Calculations on CeO8S2Tl (space group R-3m) with r²SCAN+U yield a density of states effective mass for electrons of 28 m₀, a NC (300 K) of 3.8e+21 cm⁻³, an energy separation to the next conduction band of the same spin of 0.07 eV, a spin splitting between the conduction band edges of 0.90 eV, a DOS effective mass m*_DOS (holes) of 30 m₀ and an effective density of states in the valence band at 300 K of 4.2e+21 cm⁻³.

With r²SCAN+U, we obtain for O5PW (space group Pna21) a density of states effective mass for electrons of 4.7 m₀, a NC (300 K) of 2.6e+20 cm⁻³, an energy separation to the next conduction band of the same spin of 0.00 eV, a spin splitting between the conduction band edges of 0.60 eV, a valence-band hole effective mass of 2.8 m₀ and a DOS effective mass m*_DOS (holes) of 4.1 m₀.